Calculated properties

## Na6CdBr2Cl6 in Fm-3m
HSE06 results
calculated smallest valence-to-conduction band separation at the same k-point: 5.57 eV
calculated fundamental gap including spin–orbit effects: 5.56 eV

## BaY2CuO5 (barium yttrium copper oxide) in Pnma
r²SCAN+U results
calculated smallest valence-to-conduction band separation at the same k-point: 2.17 eV